According to RPBE, scheelite-type BaMoO4 (I41/a) has a cell volume of 436.6 Å³, a number of atoms in the cell of 24 and a volume per atom of 18.19 Å³. According to DFT-PBEsol, trigonal AgAu₂PdIn₂ (P3m1) has a cell volume V (6 atoms) of 106.2 Å³. At the HSE12 level, trigonal MgCdHg₂Te₄ (P3m1) shows a unit cell volume of 277.7 Å³ and a number of atoms in the cell of 8. At the DFT-PBEsol level, orthorhombic Sn₂GePb (I2₁2₁2₁) shows a cell volume of 528.0 Å³ and a number of formula units Z of 4. According to r²SCAN+rVV10, rhombohedral MgSb₄Te₄ (R3m) has a cell volume (hexagonal axes, 27 atoms) of 871.3 Å³. According to HSEsol+SOC, orthorhombic CuIr₃ (Cmmm) has a volume of the conventional unit cell of 107.3 Å³ and a number of formula units Z of 2. At the PET-OMat-S (machine-learned potential) level, cubic PrTl₃ (Pm3̄m) (remark: not the ground state) shows a conventional cell volume (4 atoms) of 115.5 Å³. According to DFT-r2SCAN, Ag2AlSn3Ge3 (Pmma) has a unit cell volume of 1776 Å³, a number of atoms in the cell of 72 and a volume per atom of 24.67 Å³. According to r²SCAN+rVV10, tetragonal Sc₂CuAu (P4/mmm) has a volume of the conventional unit cell of 72.24 Å³ and a number of formula units Z of 1. According to DFT-r2SCAN, tetragonal NiPdHg₂ (P4/mmm) has a cell volume (Z = 1) of 66.29 Å³. According to DFT-r2SCAN, rhombohedral Cs₃K₄I (R3̄m) has a cell volume V (hexagonal axes) of 4440 Å³ and a number of atoms in the cell of 48. At the DFT-HSE06 level, hexagonal V₄GaSiC₂ (P6̄m2) shows a volume of the conventional unit cell (Z = 1) of 90.22 Å³. At the r²SCAN+rVV10 level, tetragonal NbCrC₂ (P4/mmm) shows a volume of the conventional unit cell (Z = 1) of 41.43 Å³. At the DFT-r2SCAN level, cubic ordered In₀.₇₅Ga₀.₂₅ (Fm3̄m) shows a volume of the unit cell of 393.3 Å³, a number of atoms in the cell of 16 and a volume per atom of 24.58 Å³. At the r²SCAN+U level, MnGaIrO6 (C2/c) shows a volume of the unit cell of 370.8 Å³ and a number of atoms in the cell of 36. At the revPBE level, β-cristobalite SiO₂ (Fd3̄m) shows a cell volume of 416.2 Å³ and a number of atoms in the cell of 24. According to DFT-r2SCAN, orthorhombic Mn₃Co₄SiC (Pmmm) has a unit cell volume of 98.01 Å³ and a number of formula units Z of 1. At the DFT (LDA) level, Pb2TiSnO6 (P4/mmm) shows a conventional cell volume (Z = 1) of 124.8 Å³ and a volume per atom of 12.48 Å³. At the DFT-PBE level, SbF3 (Ama2) shows a conventional cell volume (Z = 4) of 293.3 Å³. At the r²SCAN+rVV10 level, tetragonal HgTl₂Te (P4/mmm) shows a unit cell volume (4 atoms) of 120.6 Å³. According to r²SCAN+SOC, WMo3 (Cmmm) has a conventional cell volume of 125.8 Å³ and a number of formula units Z of 2. At the DFT-r2SCAN level, Ni8Cu3Ga4Ge4 (Amm2) shows a cell volume (Z = 2) of 497.0 Å³. According to MACE-MPA-0 (machine-learned potential), monoclinic Ru₃Pt₂Ni (C2/m) has a cell volume (12 atoms) of 168.7 Å³. At the DFT-PBE level, tetragonal CaLaMn₂Ge₂ (P4mm) shows a conventional cell volume of 130.1 Å³ and a number of formula units Z of 1. According to DFT-r2SCAN, orthorhombic PuPb (Cmmm) has a unit cell volume (4 atoms) of 112.8 Å³. At the DFT-PBEsol level, tetragonal PbTiO3 (P4mm) shows a cell volume of 62.92 Å³ and a number of formula units Z of 1. At the DFT-r2SCAN level, HfFe4P12 (Im-3) shows a unit-cell volume (34 atoms) of 458.7 Å³. At the MACE-MPA-0 (machine-learned potential) level, tetragonal Sc₆CuAuIn₄ (I4/mmm) shows a cell volume V of 512.3 Å³, a number of atoms in the cell of 24 and a volume per atom of 21.34 Å³. At the DFT-r2SCAN level, orthorhombic W₈TcSi (Pmma) shows a volume of the conventional unit cell (40 atoms) of 615.6 Å³ and a volume per atom of 15.39 Å³. At the PET-OMat-S (machine-learned potential) level, monoclinic Mg₃Zn₃In₄N₈ (C2) shows a volume of the conventional unit cell of 512.1 Å³ and a number of formula units Z of 2. According to DFT-r2SCAN, BaZnO2 (P4/nmm) has a cell volume (8 atoms) of 121.1 Å³. At the DFT-r2SCAN level, tetragonal CaZrO₃ (I4/mcm) shows a unit cell volume (20 atoms) of 264.4 Å³.